Calculated properties

When α-disodium molybdate is calculated with r²SCAN+rVV10, the volume of the unit cell (Z = 8) is 732.5 Å³.
When C2 Cr3 Hf1 N2 (C2/m) is calculated with DFT (PBEsol), the volume of the unit cell (16 atoms) is 145.1 Å³ and the volume per atom is 9.070 Å³.
We ran r²SCAN+rVV10 on Co2 Cs2 O5 (R-3m) and found that its volume of the unit cell (hexagonal axes, Z = 3) is 494.4 Å³.
We ran DFT (PBE) on Cl1 Ni2 P1 (P-4m2) and found that its volume of the unit cell is 63.68 Å³, its number of formula units Z is 1 and its volume per atom is 15.92 Å³.
We ran HSEsol on La2YTa2SbO12 (C2/c) and found that its volume of the unit cell is 931.7 Å³, its number of formula units Z is 4 and its volume per atom is 12.94 Å³.
We ran DFT (PBEsol) on CdPb3Se3Te (R3m) and found that its volume of the unit cell (hexagonal axes, Z = 3) is 738.8 Å³ and its volume per atom is 30.79 Å³.
We ran DFT (r2SCAN) on Cu1 Mg2 Pd1 (P4/mmm) and found that its volume of the unit cell (Z = 1) is 62.01 Å³.
When Ti3O (R-3c) is calculated with PET-MAD-S 1.6 (machine-learned potential), the volume of the unit cell (hexagonal axes) is 326.0 Å³, the number of formula units Z is 6 and the volume per atom is 13.59 Å³.
When MgNi4O6 (Cmcm) is calculated with DFT (r2SCAN), the volume of the unit cell (44 atoms) is 400.0 Å³.
When Ag2 Ba1 Ge1 S2 Se2 (Fmm2) is calculated with r²SCAN+rVV10, the volume of the unit cell is 790.7 Å³, the number of formula units Z is 4 and the volume per atom is 24.71 Å³.
When ilmenite cadmium metastannate is calculated with DFT (r2SCAN), the volume of the unit cell (hexagonal axes, Z = 6) is 390.1 Å³.
When MgAlO(BO3) (Pnma) is calculated with DFT (r2SCAN), the volume of the unit cell is 248.4 Å³ and the number of formula units Z is 4.
We ran DFT (r2SCAN) on F3 Ga1 Li1 (P-31m) and found that its volume of the unit cell (Z = 2) is 132.7 Å³.
When sulvanite copper niobium sulfide is calculated with DFT (r2SCAN), the volume of the unit cell (Z = 1) is 165.0 Å³.
We ran DFT (r2SCAN) on Ga1 In1 N4 Sc2 (R3m) and found that its volume of the unit cell (hexagonal axes) is 268.5 Å³, its number of atoms in the cell is 24 and its volume per atom is 11.19 Å³.
We ran DFT (r2SCAN) on As3 Si1 Zn2 (Imm2) and found that its volume of the unit cell (Z = 2) is 258.1 Å³.
We ran DFT (r2SCAN) on wurtzite boron monophosphide and found that its volume of the unit cell is 46.55 Å³ and its number of atoms in the cell is 4.
When C1 Si3 (P-4m2) is calculated with DFT (PBEsol), the volume of the unit cell is 58.29 Å³, the number of atoms in the cell is 4 and the volume per atom is 14.57 Å³.
We ran PET-OMat-S (machine-learned potential) on Ca1 Ir1 La1 Ni1 (Amm2) and found that its volume of the unit cell is 185.9 Å³, its number of formula units Z is 2 and its volume per atom is 23.23 Å³.
When Mg1 Ni1 Sc2 (P4/mmm) is calculated with DFT (PBEsol), the volume of the unit cell is 73.06 Å³ and the number of atoms in the cell is 4.
When Ge1 O6 Ti2 (Ibam) is calculated with DFT (r2SCAN), the volume of the unit cell is 620.3 Å³ and the number of formula units Z is 4.
We ran DFT (LDA) on Ag1 Cu1 In2 Se4 (I-4) and found that its volume of the unit cell is 401.8 Å³ and its number of formula units Z is 2.
We ran PBE+U on Lu2Y3V2O12 (C2/m) and found that its volume of the unit cell is 481.5 Å³ and its number of formula units Z is 2.
When Ag3 Au1 Co3 Rh1 (P-4m2) is calculated with DFT (r2SCAN) (remark: doubtful: it relaxed to a cell whose proportions differ from the given one's by over 8%), the volume of the unit cell is 119.3 Å³ and the number of atoms in the cell is 8.
When Fe8 Mo3 Sc1 (P3m1) is calculated with DFT (r2SCAN), the volume of the unit cell is 160.2 Å³ and the number of formula units Z is 1.
We ran DFT (r2SCAN) on In1 Li2 Pt1 (F-43m) and found that its volume of the unit cell is 253.3 Å³ and its number of formula units Z is 4.
When Cl1 Rb1 S3 (R3m) is calculated with DFT (PBEsol), the volume of the unit cell (hexagonal axes) is 435.4 Å³, the number of atoms in the cell is 15 and the volume per atom is 29.03 Å³.
We ran DFT (PBEsol) on Ge3 Se1 Te2 (P3m1) and found that its volume of the unit cell (6 atoms) is 147.9 Å³ and its volume per atom is 24.65 Å³.
When O4 Si1 V1 (I4$_1$md) is calculated with MACE-MPA-0 (machine-learned potential), the volume of the unit cell is 219.2 Å³ and the number of formula units Z is 4.
We ran DFT (r2SCAN) on Au2 Ge2 Y1 (I4/mmm) and found that its volume of the unit cell (10 atoms) is 198.0 Å³ and its volume per atom is 19.80 Å³.
We ran vdW-DF-cx on Cl8 Hf1 Zr1 (P2) and found that its volume of the unit cell is 258.7 Å³ and its number of formula units Z is 1.
When MnFe2Pd3 (P4/mmm) is calculated with PET-OMat-S (machine-learned potential), the volume of the unit cell (6 atoms) is 85.26 Å³.